| formula | symmetry | method | result |
|---|---|---|---|
| TaZr2W2Mo | Amm2 | r2SCAN | unit-cell volume (12 atoms) 216.1 Å³ |
| KHg2InSe4 | I222 | AM05 | unit cell volume (16 atoms) 509.5 Å³ |
| Hf2TaNbN2 | P4mm | r2SCAN+SOC | unit cell volume 84.43 Å³; number of atoms in the cell 6 |
| ScAlN2 | R-3m | PET-MAD-S 1.6+D3(BJ) (machine-learned potential) | cell volume V (hexagonal axes) 115.5 Å³; number of formula units Z 3 |